With PET-OMat, quasi-harmonic to first order, at constant pressure, on a structure that the potential relaxed and DFT didn't, we obtain for magnesium dititanate (MgTi$_2$O$_5$) (Cmcm, No. 63) a heat capacity at constant pressure at 300 K by a learned potential of 152.8 J/(mol K). Measurements on it find a heat capacity of 146.86 J/(mol K) (298 K, low-temperature calorimetry).
Calculations on Li$_2$Tm$_2$Ag$_4$Zn (C2/m, No. 12) with a learned potential, quasi-harmonic to first order, at constant pressure, on a structure that the potential relaxed and DFT didn't yield a heat capacity at constant pressure at 300 K by a learned potential of 218.7 J/(mol K).